Calculated properties

Formula  Space group  Method  Remark  Result
Sn6Pd6Ca  Immm  r2SCAN  -  volume of the unit cell (26 atoms) 504.7 Å³; volume per atom 19.41 Å³
TiHf2O6  P-3m1  PBEsol  -  volume of the unit cell (9 atoms) 90.76 Å³
Mo3SiGe5  C2  PBEsol  -  volume of the unit cell (18 atoms) 262.3 Å³
Sn2Mo2CGe3  Pmm2  r2SCAN  doubtful: it relaxed to a cell whose proportions differ from the given one's by over 8%  volume of the unit cell 167.1 Å³; number of formula units Z 1
PdNaRb2F6  I4/mmm  r2SCAN  -  volume of the unit cell 312.4 Å³; number of formula units Z 2; volume per atom 15.62 Å³
IrOs2Mo  Cmcm  r2SCAN  -  volume of the unit cell 229.8 Å³; number of atoms in the cell 16
Cd4SSe3  Cm  MACE-MPA-0 (machine-learned potential)  -  volume of the unit cell 467.8 Å³; number of formula units Z 2; volume per atom 29.24 Å³
TiPt2S3Se3  Cm  rVV10  -  volume of the unit cell (18 atoms) 382.0 Å³; volume per atom 21.22 Å³
zinc-blende SiGe  -  AM05  -  volume of the unit cell 172.1 Å³; number of formula units Z 4; volume per atom 21.52 Å³
Sr4CaNb3O12  Im-3m  r2SCAN  -  volume of the unit cell (Z = 2) 549.6 Å³
CdZn4Se3Te2  R3m  PBEsol  -  volume of the unit cell (hexagonal axes) 769.7 Å³; number of atoms in the cell 30
EuSiP2O8  C2/m  r2SCAN  -  volume of the unit cell (Z = 2) 280.3 Å³